First-principles data

When Sn3AuMg4 (P4/mmm) is calculated with r2SCAN, the mean Bader basin volume V_Bader of Mg is 7.3 Å³, the mean Bader basin volume V_Bader of Au is 33.3 Å³ and the mean Bader basin volume V_Bader of Sn is 37.8 Å³.
We ran r2SCAN+U on RhFeO4 (P21/c) and found that its mean Bader basin volume V_Bader of Fe is 7.2 Å³, its mean Bader basin volume V_Bader of Rh is 10.3 Å³ and its mean Bader basin volume V_Bader of O is 11.0 Å³.
We ran r2SCAN on Zr2Co (I4/mcm) and found that its mean Bader basin volume V_Bader of Zr is 18.0 Å³ and its mean Bader basin volume V_Bader of Co is 19.9 Å³.
When Na2Al2Se3S (C2) is calculated with r2SCAN+rVV10, the mean Bader basin volume V_Bader of Na is 10.4 Å³, the mean Bader basin volume V_Bader of Al is 5.9 Å³, the mean Bader basin volume V_Bader of Se is 42.4 Å³ and the mean Bader basin volume V_Bader of S is 37.6 Å³.
When La5Si3O13 (P63/m) is calculated with r2SCAN, the mean Bader basin volume V_Bader of La is 19.0 Å³, the mean Bader basin volume V_Bader of Si is 2.8 Å³ and the mean Bader basin volume V_Bader of O is 15.1 Å³.
When KCs5H6 (C2/m) is calculated with r2SCAN+rVV10, the mean Bader basin volume V_Bader of Cs is 41.7 Å³, the mean Bader basin volume V_Bader of K is 25.4 Å³ and the mean Bader basin volume V_Bader of H is 20.0 Å³.
When Co6Ti7 (R-3m) is calculated with r2SCAN, the mean Bader basin volume V_Bader of Ti is 11.3 Å³ and the mean Bader basin volume V_Bader of Co is 15.4 Å³.
We ran r2SCAN on CaZn2Al6 (P4/mmm) and found that its mean Bader basin volume V_Bader of Ca is 14.1 Å³, its mean Bader basin volume V_Bader of Zn is 23.8 Å³ and its mean Bader basin volume V_Bader of Al is 16.2 Å³.
We ran r2SCAN+rVV10 on AgSn4Se5 (I4/m) and found that its mean Bader basin volume V_Bader of Ag is 20.5 Å³, its mean Bader basin volume V_Bader of Sn is 22.2 Å³ and its mean Bader basin volume V_Bader of Se is 28.5 Å³.
We ran r2SCAN on ZnNi5 (Cmmm) and found that its mean Bader basin volume V_Bader of Ni is 10.9 Å³ and its mean Bader basin volume V_Bader of Zn is 10.4 Å³.
When zircon-type neodymium orthovanadate is calculated with r2SCAN, the mean Bader basin volume V_Bader of Nd is 15.9 Å³, the mean Bader basin volume V_Bader of V is 7.5 Å³ and the mean Bader basin volume V_Bader of O is 15.9 Å³.
We ran r2SCAN on Sr2LiGe3 (Fddd) and found that its mean Bader basin volume V_Bader of Li is 3.9 Å³, its mean Bader basin volume V_Bader of Sr is 21.0 Å³ and its mean Bader basin volume V_Bader of Ge is 34.6 Å³.